First-principles data

Q: What does r2SCAN+rVV10 give for CdS [P42/mnm] (at 300 K)?
A: The lattice component of thermal conductivity (κ$_l$) is 4.4 W/(m·K), the isotope-pure lattice thermal conductivity (LTC) is 4.5 W/(m·K), the lattice contribution to the thermal conductivity with 100 nm grains is 3.1 W/(m·K), the lattice component of thermal diffusivity is 3.0 mm²/s, the constant-volume heat capacity is 1.46 MJ/(m³ K) and the anharmonic phonon line width in % of frequency (heat-capacity-weighted average) is 2.0.
As measured, CdS (wurtzite, P63mc) has a thermal conductivity of 0.16 W/(cm K) (298 K).

Task: estimate the DFT-r2SCAN result for orthorhombic BaSm$_2$O$_4$ [Pnma] (T = 300 K).
Answer: lattice thermal conductivity along the a axis 2.9 W/(m·K), b-axis lattice thermal conductivity 6.2 W/(m·K) and LTC along the c-axis 2.6 W/(m·K)

Task: estimate the DFT-r2SCAN result for orthorhombic AlOF [Pnma] (T = 300 K).
Answer: lattice thermal conductivity along the a axis 6.8 W/(m·K), b-axis lattice thermal conductivity 5.3 W/(m·K) and LTC along the c-axis 5.8 W/(m·K)

Q: What does r2SCAN+rVV10 give for rhombohedral CdInSbTe [R3m] (T = 600 K)?
A: The lattice thermal conductivity along the a axis is 2.3 W/(m·K), the b-axis lattice thermal conductivity is 2.3 W/(m·K) and the LTC along the c-axis is 2.2 W/(m·K).

Task: estimate the r2SCAN+U result for CoPtIrO6 [P-31c] (at 300 K).
Answer: lattice thermal conductivity along the a axis 13 W/(m·K), b-axis lattice thermal conductivity 13 W/(m·K) and LTC along the c-axis 6.0 W/(m·K)

Task: estimate the DFT-r2SCAN result for La2Zn2SbAsO2 [P4mm] (at 300 K).
Answer: lattice component of thermal conductivity (κ$_l$) 4.4 W/(m·K), isotope-pure lattice thermal conductivity (LTC) 4.4 W/(m·K), lattice contribution to the thermal conductivity with 100 nm grains 3.0 W/(m·K), lattice component of thermal diffusivity 2.3 mm²/s, constant-volume heat capacity 1.88 MJ/(m³ K) and anharmonic phonon line width in % of frequency (heat-capacity-weighted average) 2.4

Q: What does r2SCAN+rVV10 give for orthorhombic Ba$_2$TaAs$_3$ [Cmcm] (T = 600 K) (remark: metallic, and in good metals electrons carry most of the heat; the lattice part leaves out scattering by electrons, so may be too high)?
A: The lattice component of thermal conductivity (κ$_l$) is 1.2 W/(m·K), the isotope-pure lattice thermal conductivity (LTC) is 1.2 W/(m·K), the lattice contribution to the thermal conductivity with 100 nm grains is 1.1 W/(m·K), the lattice component of thermal diffusivity is 0.85 mm²/s, the constant-volume heat capacity is 1.45 MJ/(m³ K) and the anharmonic phonon line width in % of frequency (heat-capacity-weighted average) is 2.8.

Task: estimate the DFT-r2SCAN result for orthorhombic Co$_3$C [Pnma] (T = 300 K) (remark: metallic, and in good metals electrons carry most of the heat; the lattice part leaves out scattering by electrons, so may be too high).
Answer: lattice component of thermal conductivity (κ$_l$) 4.3 W/(m·K), isotope-pure lattice thermal conductivity (LTC) 4.3 W/(m·K), lattice contribution to the thermal conductivity with 100 nm grains 3.5 W/(m·K), lattice component of thermal diffusivity 1.1 mm²/s, constant-volume heat capacity 3.91 MJ/(m³ K) and anharmonic phonon line width in % of frequency (heat-capacity-weighted average) 3.3

Task: estimate the DFT-r2SCAN result for AlB2-type CrB$_2$ [P6/mmm] (T = 300 K) (remark: metallic, and in good metals electrons carry most of the heat; the lattice part leaves out scattering by electrons, so may be too high).
Answer: lattice component of thermal conductivity (κ$_l$) 82 W/(m·K), isotope-pure lattice thermal conductivity (LTC) 91 W/(m·K), lattice contribution to the thermal conductivity with 100 nm grains 28 W/(m·K), lattice component of thermal diffusivity 25 mm²/s, constant-volume heat capacity 3.30 MJ/(m³ K) and anharmonic phonon line width in % of frequency (heat-capacity-weighted average) 0.62
In the lab, it shows a thermal conductivity of 20.5 W/(m K) (AlB2 type).

Q: What does DFT-r2SCAN give for hexagonal AuRhO$_2$ [P6$_3$/mmc] (T = 600 K)?
A: The lattice component of thermal conductivity (κ$_l$) is 29 W/(m·K), the isotope-pure lattice thermal conductivity (LTC) is 30 W/(m·K), the lattice contribution to the thermal conductivity with 100 nm grains is 18 W/(m·K), the lattice component of thermal diffusivity is 9.8 mm²/s, the constant-volume heat capacity is 3.02 MJ/(m³ K) and the anharmonic phonon line width in % of frequency (heat-capacity-weighted average) is 1.1.

Q: What does DFT-r2SCAN give for orthorhombic SrMgH$_4$ [Cmc2$_1$] (T = 300 K)?
A: The lattice thermal conductivity along the a axis is 5.2 W/(m·K), the b-axis lattice thermal conductivity is 2.2 W/(m·K) and the LTC along the c-axis is 3.0 W/(m·K).

Q: What does DFT-r2SCAN give for monoclinic Na$_4$Cd$_2$Si$_3$O$_{10}$ [C2/c] (T = 300 K)?
A: The lattice component of thermal conductivity (κ$_l$) is 2.3 W/(m·K), the isotope-pure lattice thermal conductivity (LTC) is 2.3 W/(m·K), the lattice contribution to the thermal conductivity with 100 nm grains is 1.8 W/(m·K), the lattice component of thermal diffusivity is 0.99 mm²/s, the constant-volume heat capacity is 2.29 MJ/(m³ K) and the anharmonic phonon line width in % of frequency (heat-capacity-weighted average) is 3.1.

Q: What does r2SCAN+U give for KCrO2 [R-3m] (at 600 K)?
A: The lattice component of thermal conductivity (κ$_l$) is 10 W/(m·K), the isotope-pure lattice thermal conductivity (LTC) is 10 W/(m·K), the lattice contribution to the thermal conductivity with 100 nm grains is 8.3 W/(m·K), the lattice component of thermal diffusivity is 3.2 mm²/s, the constant-volume heat capacity is 3.23 MJ/(m³ K) and the anharmonic phonon line width in % of frequency (heat-capacity-weighted average) is 2.0.

Q: What does r2SCAN+U give for trigonal Ba$_3$MnTa$_2$O$_9$ [P$\bar{3}$m1] (T = 300 K)?
A: The lattice thermal conductivity along the a axis is 4.6 W/(m·K), the b-axis lattice thermal conductivity is 4.6 W/(m·K) and the LTC along the c-axis is 3.7 W/(m·K).

Task: estimate the DFT-r2SCAN result for orthorhombic MgSiP$_2$ [Pna2$_1$] (T = 300 K).
Answer: lattice thermal conductivity along the a axis 21 W/(m·K), b-axis lattice thermal conductivity 23 W/(m·K) and LTC along the c-axis 21 W/(m·K)

Task: estimate the DFT-r2SCAN result for monoclinic YAl$_3$N$_4$ [Cm] (T = 300 K).
Answer: lattice component of thermal conductivity (κ$_l$) 28 W/(m·K), isotope-pure lattice thermal conductivity (LTC) 28 W/(m·K), lattice contribution to the thermal conductivity with 100 nm grains 16 W/(m·K), lattice component of thermal diffusivity 12 mm²/s, constant-volume heat capacity 2.30 MJ/(m³ K) and anharmonic phonon line width in % of frequency (heat-capacity-weighted average) 0.61